Crystal, Space group, System, Functional, Change of the cell's net moment with one He atom added [μB]
rhodium hafnium telluride (Rh4Hf3Te4), P-43m, He_i center, r2SCAN, 0.00